Calculated properties

Ba<sub>4</sub>InIrO<sub>8</sub> [Cmmm] / DFT-r2SCAN / energy separation to the next valence band of the same spin 0.36 eV
Rb2LiCeI6 [Fm-3m] / r2SCAN+U / energy separation to the next valence band of the same spin 0.44 eV / separation of the valence-band edges of the two spin channels 0.45 eV